Simulation summary

orthorhombic lanthanum nickel neptunium sulfide (La2NiNpS5) in Cmc2_1 by r²SCAN => hull distance 65 meV atom⁻¹, atomization energy per atom 5.53 eV atom⁻¹, D(EF) 0.39 per eV per atom, γ_bare 8.37 mJ/(mol K²), density 6.05 g/cc, formation energy E_f calculated with spin–orbit coupling (SOC) -1.997 eV atom⁻¹
orthorhombic intermetallic La3Pt4Al4 in Immm by r²SCAN => hull distance 0.0 meV atom⁻¹, atomization energy per atom 5.63 eV atom⁻¹, D(EF) 0.43 per eV per atom, γ_bare 11.2 mJ/(mol K²), density 9.60 g/cc, formation energy E_f calculated with spin–orbit coupling (SOC) -1.170 eV atom⁻¹
tetragonal intermetallic LaCuAgSn2 in I-4m2 by r²SCAN => hull distance 39 meV atom⁻¹, atomization energy per atom 3.89 eV atom⁻¹, D(EF) 0.28 per eV per atom, γ_bare 3.30 mJ/(mol K²), density 7.81 g/cc, formation energy E_f calculated with spin–orbit coupling (SOC) -0.450 eV atom⁻¹
tetragonal HfGeAs in P4/nmm by r²SCAN => hull distance 54 meV atom⁻¹, atomization energy per atom 5.08 eV atom⁻¹, D(EF) 0.31 per eV per atom, γ_bare 2.19 mJ/(mol K²), density 9.78 g/cc, formation energy E_f calculated with spin–orbit coupling (SOC) -0.714 eV atom⁻¹